1. MgGa2GeO6 (C2/c): HSE unit cell volume 475.1 Å³, number of formula units Z 4, volume per atom 11.88 Å³
2. Hg₄S₂SeTe (#121): Stillinger-Weber (force field) volume of the conventional unit cell (16 atoms) 445.1 Å³, volume per atom 27.82 Å³
3. jadeite (NaAlSi2O6) (C2/c): r²SCAN cell volume V (40 atoms) 402.4 Å³, volume per atom 10.06 Å³
4. Pt₄In (#74): r²SCAN cell volume (Z = 4) 326.1 Å³
5. ZrGeO₄ (#125): MACE-MPA-0+D3(BJ) (machine-learned potential) volume of the unit cell 126.9 Å³, number of formula units Z 2
6. Y₄Cu₃O₄Se₄ (#111): GGA-PBE unit cell volume (Z = 1) 262.7 Å³
7. CaSb₄ (#14): r²SCAN cell volume V 366.1 Å³, number of formula units Z 2, volume per atom 36.61 Å³
8. Zr₃CoNi₂Zn₃ (#189): r²SCAN volume of the conventional unit cell (9 atoms) 138.6 Å³
9. ZrGa₂Al₃ (#115): TM cell volume 105.9 Å³, number of atoms in the cell 6, volume per atom 17.66 Å³
10. NaLuSe₂ (#166): optB88-vdW volume of the conventional unit cell (hexagonal axes) 295.5 Å³, number of atoms in the cell 12, volume per atom 24.63 Å³
11. SnGe₄Se₃Te₂ (#107): GGA-PBEsol conventional cell volume (20 atoms) 495.4 Å³
12. In2AlAsSb2 (P3m1): PBE+D4 volume of the unit cell (Z = 1) 185.8 Å³
13. MgAs₂ (#98): r²SCAN unit cell volume 290.5 Å³, number of atoms in the cell 12
14. In₅PAs₂Sb₂ (#160): GGA-PBEsol cell volume (hexagonal axes) 903.7 Å³, number of formula units Z 3, volume per atom 30.12 Å³
15. BaTiO3 (R-3): PET-MAD-S 1.6 (machine-learned potential) unit cell volume (hexagonal axes) 429.7 Å³, number of formula units Z 6
16. K2NiF4-type Ca₂SiO₄ (#139): PET-OMAD-S+D3(BJ) (machine-learned potential) unit cell volume 143.8 Å³, number of formula units Z 2, volume per atom 10.27 Å³
17. MnFe2Br8 (C2/m): r2SCAN+U+rVV10 volume of the unit cell (Z = 2) 664.4 Å³, volume per atom 30.20 Å³
18. LiGe₂VO₆ (#14): r2SCAN+U conventional cell volume 442.4 Å³, number of atoms in the cell 40
19. SrGeF (#166): PET-MAD-S 1.6 (machine-learned potential) unit cell volume (hexagonal axes, Z = 6) 373.8 Å³
20. TlHgInCl₆ (#149): SevenNet-l3i5 (machine-learned potential) unit-cell volume 287.8 Å³, number of formula units Z 1
21. Cu3MnO5 (P2/m): r²SCAN unit cell volume (18 atoms) 182.9 Å³
22. RbAuAs₂ (#12): r2SCAN+rVV10 conventional cell volume 444.0 Å³, number of atoms in the cell 16
23. CaMg (#221): GGA-PBEsol cell volume (Z = 1) 60.53 Å³
24. B19 VPt (#51): r²SCAN unit-cell volume 56.06 Å³, number of formula units Z 2, volume per atom 14.01 Å³
25. Rb₂NaAuH₆ (#139): TPSSh unit cell volume 361.1 Å³, number of formula units Z 2, volume per atom 18.05 Å³
26. stannite Cu₂HgSnTe₄: HSE unit cell volume (Z = 2) 486.7 Å³
27. Ga3AlSb4 (Pmm2): BEEF-vdW cell volume V 245.0 Å³, number of formula units Z 1, volume per atom 30.62 Å³
28. In₆TeS₅ (#8): PET-OMAD-S+D3(BJ) (machine-learned potential) cell volume 630.8 Å³, number of formula units Z 2
29. HfZr₂Ir₃Sb₃ (#44): r²SCAN conventional cell volume 378.7 Å³, number of formula units Z 2
30. Bi2MgSnO6 (R3): r2SCANh unit-cell volume (hexagonal axes, 30 atoms) 398.7 Å³
31. BaSrScBiO₆ (#146): SOGGA volume of the unit cell (hexagonal axes, Z = 3) 423.1 Å³
32. Sr₂Ca₂Mg₂P₂BiSb (#8): OFR2 volume of the conventional unit cell 564.3 Å³, number of atoms in the cell 20